Simulation summary

Task: estimate the r²SCAN+rVV10 result for Cs2(N3)Br [P4/mbm, no. 127].
Answer: constant-volume heat capacity at 50 K 70.8 J/(mol K), constant-volume heat capacity at 100 K 99.6 J/(mol K), constant-volume heat capacity at 200 K 114.6 J/(mol K), constant-volume heat capacity at 298 K 122.4 J/(mol K), constant-volume heat capacity at 600 K 134.4 J/(mol K) and constant-volume heat capacity at 1000 K 141.6 J/(mol K)

Q: What does r2SCAN meta-GGA give for Ba(BrO3)2 [Fdd2]?
A: The constant-volume heat capacity at 50 K is 67.5 J/(mol K), the constant-volume heat capacity at 100 K is 109.8 J/(mol K), the constant-volume heat capacity at 200 K is 150.3 J/(mol K), the constant-volume heat capacity at 298 K is 175.5 J/(mol K), the constant-volume heat capacity at 600 K is 207.0 J/(mol K) and the constant-volume heat capacity at 1000 K is 217.8 J/(mol K).

Task: estimate the r2SCAN meta-GGA result for Sr2PrSbO6 [P21/c].
Answer: constant-volume heat capacity at 50 K 43 J/(mol K), constant-volume heat capacity at 100 K 102 J/(mol K), constant-volume heat capacity at 200 K 171 J/(mol K), constant-volume heat capacity at 298 K 204 J/(mol K), constant-volume heat capacity at 600 K 236 J/(mol K) and constant-volume heat capacity at 1000 K 244 J/(mol K)

Task: estimate the r2SCAN meta-GGA result for Na2ReO3 [P63/mcm, no. 193].
Answer: constant-volume heat capacity at 50 K 21.6 J/(mol K), constant-volume heat capacity at 100 K 60.6 J/(mol K), constant-volume heat capacity at 200 K 102.6 J/(mol K), constant-volume heat capacity at 298 K 120.6 J/(mol K), constant-volume heat capacity at 600 K 139.8 J/(mol K) and constant-volume heat capacity at 1000 K 145.8 J/(mol K)

Q: What does r2SCAN meta-GGA give for ordered ZnSe0.25S0.75 [R3m, no. 160]?
A: The constant-volume heat capacity at 50 K is 12.8 J/(mol K), the constant-volume heat capacity at 100 K is 27.4 J/(mol K), the constant-volume heat capacity at 200 K is 41.2 J/(mol K), the constant-volume heat capacity at 298 K is 45.6 J/(mol K), the constant-volume heat capacity at 600 K is 48.8 J/(mol K) and the constant-volume heat capacity at 1000 K is 49.4 J/(mol K).

Q: What does r²SCAN+rVV10 give for MgAs2Te4 [R-3m, no. 166]?
A: The constant-volume heat capacity at 50 K is 86.1 J/(mol K), the constant-volume heat capacity at 100 K is 138.6 J/(mol K), the constant-volume heat capacity at 200 K is 163.8 J/(mol K), the constant-volume heat capacity at 298 K is 169.4 J/(mol K), the constant-volume heat capacity at 600 K is 173.6 J/(mol K) and the constant-volume heat capacity at 1000 K is 174.3 J/(mol K).

Task: estimate the r²SCAN+rVV10 result for Ba3AgUS6 [R-3c].
Answer: constant-volume heat capacity at 50 K 110 J/(mol K), constant-volume heat capacity at 100 K 189 J/(mol K), constant-volume heat capacity at 200 K 244 J/(mol K), constant-volume heat capacity at 298 K 260 J/(mol K), constant-volume heat capacity at 600 K 271 J/(mol K) and constant-volume heat capacity at 1000 K 273 J/(mol K)

Task: estimate the r2SCAN meta-GGA result for MgP [P42/mnm, no. 136].
Answer: constant-volume heat capacity at 50 K 7.0 J/(mol K), constant-volume heat capacity at 100 K 21.0 J/(mol K), constant-volume heat capacity at 200 K 37.6 J/(mol K), constant-volume heat capacity at 298 K 43.6 J/(mol K), constant-volume heat capacity at 600 K 48.2 J/(mol K) and constant-volume heat capacity at 1000 K 49.2 J/(mol K)